crystal, symmetry, functional, phonon-limited mean free path of electrons at 300 K [nm], phonon-limited resistivity at 300 K [μΩ cm]
FeCo₄Al, No. 12, "phonons alone in PBEsol, with the spins held in order, at 300 K", 20.4, 7.37
D019 Fe3Ga, P63/mmc, "phonons alone in PBEsol, with the spins held in order, at 300 K", 7.2, 38.08